Simulation summary

crystal; symmetry; functional; remark; total magnetic moment [μB per formula unit]
Ruddlesden–Popper Sr₃Ti₂O₇; #139; HSE06; -; 0.00
tetragonal CsMgAuTe₂; #119; r2SCAN+rVV10; -; 0.00
trigonal CoNiIn; #156; rSCAN; another spin order may be lower; 1.67
tetragonal BaLa₂MgO₅; #140; r2SCAN; -; 0.00
orthorhombic RhPdB; #59; r2SCAN+rVV10; -; 0.00
L12 Fe₃Ge; -; LDA (VWN); -; 6.31
LTO La₂CuO₄; -; r2SCAN; -; 0.00
hexagonal FeB₂; #191; WC; -; 0.66
cubic MnGa₄; #229; MVS; -; 0.00
orthorhombic Hf₂CoNi₃Si₄; #21; RPBE; another spin order may be lower; 0.95
Li2YbGdF8; I-4; PBEsol; "4f moments left out; another spin order may be lower"; 7.00
rhombohedral Sc₃InTe₆; #146; r2SCAN; -; 0.00